Calculated properties

Formula  Space group  System  Theory  Result
Ta-terminated TaB2(0001) with an Al(001) overlayer  -  -  r2SCAN+rVV10  work of separation 4.46 J/m²; work of adhesion (at most twice the metal's surface energy) 2.39 J/m²; contact angle 0 degrees; spacing 2.19 Å
Fe3Co4Mn3  P3m1  -  MACE-MPA-0 (machine-learned potential)  lowest optical phonon at the zone centre (negative if imaginary) 42.20 cm⁻¹
Mn5Co6Ga  Cmmm  -  PBEsol  mean spin polarisation of a current that phonons alone scatter 72 %; largest spin polarisation along any direction of a current that phonons alone scatter 75 %; size of the mean spin polarisation of a current that phonons alone scatter 72 %; phonon-limited resistivity at 300 K along the best direction 30.76 μΩ cm
In2CoSr  Cmcm  -  PET-OMat-S (machine-learned potential)  elastic Debye temperature 218.0 K
BiCuNpO6  Cc  -  r2SCAN+U  mean Bader basin volume (Bi) 17.9 Å³; mean Bader basin volume (Cu) 9.4 Å³; mean Bader basin volume (Np) 13.2 Å³; mean Bader basin volume (O) 14.1 Å³
La2SbN  Pnma  121Sb Mössbauer effect  r2SCAN+rVV10  isomer shift against InSb (Sb) 1.06 mm/s; quadrupole coupling (Sb) -3.76 mm/s; field gradient Vzz (Sb) 8.57 ×10²¹ V/m²; field gradient's asymmetry (Sb) 0.31
SnZnSbP  Cc  conduction electrons  HSE06 + spin-orbit coupling  Seebeck coefficient at 300 K (doping 1e+18 per cm³) -298 μV/K; Seebeck coefficient at 300 K (doping 1e+19 per cm³) -158 μV/K; Seebeck coefficient at 300 K (doping 1e+20 per cm³) -84 μV/K; Seebeck coefficient at 300 K (doping 1e+21 per cm³) -42 μV/K
Pb2TiBaO6  P4mm  -  r2SCAN  lowest optical phonon at the zone centre (negative if imaginary) -77.01 cm⁻¹